First-principles data

Task: estimate the r2SCAN+rVV10 result for Tl₃Sc₃USe₈ (R3̄m).
Answer: energy above hull 15 meV/atom, cohesive energy 4.61 eV/atom, density 6.44 g/cm³ and formation energy with spin-orbit coupling -1.425 eV/atom

Q: What does r2SCAN meta-GGA give for Pr₂Cu₂O₂TeSe (P4mm) (remark: 4f levels left out)?
A: The energy above hull is 29 meV/atom, the density is 7.06 g/cm³ and the formation energy with spin-orbit coupling is -2.028 eV/atom.

Q: What does r2SCAN+rVV10 give for C₈H₁₄CaCl₂N₆O₄ (P1̄)?
A: The energy above hull is 106 meV/atom, the cohesive energy is 4.64 eV/atom and the density is 1.64 g/cm³.

Task: estimate the r2SCAN+rVV10 result for C11H10Cl2N2 (Cc).
Answer: energy above hull 280 meV/atom, cohesive energy 4.90 eV/atom and density 1.55 g/cm³